{"formula": "Pb2NbTaO6", "sg": "#123", "case": "at 12 GPa", "xc": "PBEsol+DMFT", "electronic heat capacity coefficient γ [mJ/(mol K²)]": 12.33}
{"formula": "a-Hf0.37La0.31Al0.25Zr0.07O1.21N0.34", "xc": "r2SCAN+rVV10", "remark": "a learned potential made the glass", "vibrational entropy at 300 K [k_B per atom]": 2.51, "zero-point energy [meV/atom]": 67.2}
{"formula": "MoVS2Se2", "sg": "#156", "case": "at 3 GPa", "xc": "PBEsol+DMFT", "electronic heat capacity coefficient γ [mJ/(mol K²)]": 13.152}
{"formula": "ScAlTeO6", "sg": "#149", "xc": "r2SCAN, quasi-harmonic to first order, at constant pressure, with the electrons' part, if any", "heat capacity at constant pressure at 300 K by r2SCAN [J/(mol K)]": 157.5}